{"formula": "Ta2TiCo9", "sg": "P-3m1", "xc": "r2SCAN meta-GGA", "density of states within about 0.4 eV of the Fermi level [states/eV per atom]": 0.897, "highest zone-centre vibration of the computed cell [cm⁻¹]": 301.7, "energy of mixing from TiCo3 and TaCo3 in the Pm-3m structure [meV/atom]": 29.70}
{"formula": "L12 TiPt3", "xc": "vdW-DF-cx", "density of states within about 0.4 eV of the Fermi level [states/eV per atom]": 0.762}
{"formula": "VCo5Ga6", "sg": "Immm", "xc": "r2SCAN meta-GGA", "density of states within about 0.4 eV of the Fermi level [states/eV per atom]": 0.449, "spin polarisation near the Fermi level [%]": 9.68, "largest spin moment on one atom [μB]": 1.684}
{"formula": "K2Mo3As3", "sg": "P-6m2", "xc": "DFT-LDA", "density of states within about 0.4 eV of the Fermi level [states/eV per atom]": 0.545}
{"formula": "Zr5Al4", "sg": "P6_3/mcm", "xc": "HSE06 hybrid DFT", "density of states within about 0.4 eV of the Fermi level [states/eV per atom]": 0.599}
{"formula": "NiPtTe10", "sg": "C2/m", "case": "ε_biax = -1% in the (001) plane", "xc": "DFT (PBEsol)", "density of states within about 0.4 eV of the Fermi level [states/eV per atom]": 0.429, "energy relative to the unstrained cell [meV/atom]": 1.450, "mean in-plane stress, positive in tension [GPa]": -0.904}
{"formula": "PtPd9Zn2", "sg": "P4/mmm", "case": "Ag_{Pd} center (site 1 of 4), sublattice concentration 1/36", "xc": "HISS", "density of states within about 0.4 eV of the Fermi level [states/eV per atom]": 0.645}
{"formula": "Pd5Al6", "sg": "C2/m", "case": "neutral Pd_{Al} center (13-fold site), cell size N_atoms = 33", "xc": "MS0", "density of states within about 0.4 eV of the Fermi level [states/eV per atom]": 0.340}
{"formula": "VCrN", "sg": "P-31m", "case": "2 + 2 superlattice", "xc": "DFT-LDA", "density of states within about 0.4 eV of the Fermi level [states/eV per atom]": 0.874}
{"formula": "Nb2Se", "sg": "P4/nmm", "xc": "MS-PBEl", "density of states within about 0.4 eV of the Fermi level [states/eV per atom]": 0.595}
{"formula": "MnCo2Si", "sg": "P4/mmm", "case": "As_{Si} center, sublattice concentration 1/8", "xc": "r2SCAN meta-GGA", "density of states within about 0.4 eV of the Fermi level [states/eV per atom]": 0.310, "spin polarisation near the Fermi level [%]": 86.91, "net spin moment of the cell [μB]": 41, "largest spin moment on one atom [μB]": 3.217}
{"formula": "CaRhGe2", "sg": "C2/m", "case": "Ru_{Rh} center, sublattice concentration 1/8", "xc": "DFT (PBEsol)", "density of states within about 0.4 eV of the Fermi level [states/eV per atom]": 0.514}
{"formula": "IrRhGe4", "sg": "Fddd", "case": "Al_{Ge} center, sublattice concentration 1/16", "xc": "DFT-LDA", "density of states within about 0.4 eV of the Fermi level [states/eV per atom]": 0.432}
{"formula": "Nb2W2S7Se", "sg": "P3m1", "xc": "r²SCAN+D3(BJ)", "density of states within about 0.4 eV of the Fermi level [states/eV per atom]": 0.359}
{"formula": "Hf4AlC2Te", "sg": "P-6m2", "xc": "BLYP", "density of states within about 0.4 eV of the Fermi level [states/eV per atom]": 0.278}
{"formula": "NbTi3O8", "sg": "Pmm2", "xc": "HSE06 hybrid DFT", "density of states within about 0.4 eV of the Fermi level [states/eV per atom]": 0.272}